Computed values

At the r²SCAN+rVV10 level, cubic TmAu(100) deposited on orthorhombic silicon disulfide (010) (remark: this method failed a lab check: work of separation) shows a work of separation W_sep of 2.36 J m-2. At the r²SCAN+rVV10 level, Pm-3m KMgH3(110) on R-3m B(11-20) shows a work of separation W_sep of 2.32 J m-2, a shortest interatomic distance across the interface of 1.20 Å and an interface dipole (ID) of -0.991 eV. According to r²SCAN+rVV10, cubic zinc selenide (110) deposited on tetragonal zinc fluoride (110), fit 2 has a work of separation W_sep of 0.329 J m-2, a shortest interatomic distance across the interface of 2.10 Å and an interface dipole (ID) of -0.471 eV. At the r²SCAN+rVV10 level, orthorhombic CaTi2O4(021) deposited on zinc-blende aluminum antimonide (110) (remark: this method failed a lab check: work of separation) shows a work of separation W_sep of 1.64 J m-2. At the r²SCAN+rVV10 level, rhombohedral Ba3W2O9(01-12) deposited on rhombohedral cadmium cyanamide (01-12) shows a work of separation W_sep of 0.51 J m-2, a shortest interatomic distance across the interface of 2.26 Å and an interface dipole (ID) of -0.30 eV. At the r²SCAN+rVV10 level, orthorhombic barium zinc fluoride (010) deposited on tetragonal potassium tetrachloropalladate(II) (201) shows a work of separation W_sep of 0.294 J m-2, a shortest interatomic distance across the interface of 2.61 Å and an interface dipole (ID) of -0.0726 eV. According to r²SCAN+rVV10, Cmc21 HfGeTe4(010) on Pnma SnS(100) has a work of separation W_sep of 0.22 J m-2, a shortest interatomic distance across the interface of 3.48 Å and an interface dipole (ID) of 0.05 eV. According to r²SCAN+rVV10, rhombohedral Bi4Se3(0001) deposited on hexagonal niobium nitride (10-11) has a work of separation W_sep of 2.68 J m-2, a shortest interatomic distance across the interface of 2.60 Å and a CPD of 1.77 eV. At the r²SCAN+rVV10 level, the Zr2PTe2 bilayer (remark: this method failed a lab check: work of separation) shows an ideal work of separation of 0.364 J m-2. At the r²SCAN+rVV10 level, P2/c YTaO4(001) on 4H SiC(11-20) shows a work of separation W_sep of 3.19 J m-2, a shortest interatomic distance across the interface of 1.69 Å and an interface dipole (ID) of -0.769 eV. At the r²SCAN+rVV10 level, the rutile-type zinc fluoride (100)/copper(001) interface (remark: this method failed a lab check: a work of adhesion's change between two substrates) shows a work of separation W_sep of 0.620 J m-2, a W_ad (capped at 2γ_metal) of 0.623 J m-2 and a wetting angle of 134 °. At the r²SCAN+rVV10 level, hexagonal LaZn5(11-21) deposited on cubic zirconium nitride (100) shows a work of separation W_sep of 1.59 J m-2, a shortest interatomic distance across the interface of 2.11 Å and a CPD of 1.73 eV. According to r²SCAN+rVV10, D022 NbGa3(101) deposited on hexagonal cobalt(0001) has a work of separation W_sep of 3.49 J m-2, a shortest interatomic distance across the interface of 2.27 Å and a CPD of -0.472 eV. According to r²SCAN+rVV10, A15 trichromium silicide (100) deposited on hexagonal samarium(0001), fit 2 has a work of separation W_sep of 3.46 J m-2, a shortest interatomic distance across the interface of 2.86 Å and a CPD of 1.55 eV. At the r²SCAN+rVV10 level, orthorhombic sodium tetrafluoroaluminate (010) deposited on orthorhombic barium zinc fluoride (010) shows a work of separation W_sep of 0.456 J m-2, a shortest interatomic distance across the interface of 2.22 Å and an interface dipole (ID) of -0.475 eV. According to r²SCAN+rVV10, hexagonal tungsten disulfide (0001) deposited on pyroxene-type BiGaO3(010) has a work of separation W_sep of 0.23 J m-2, a shortest interatomic distance across the interface of 3.52 Å and an interface dipole (ID) of 0.07 eV.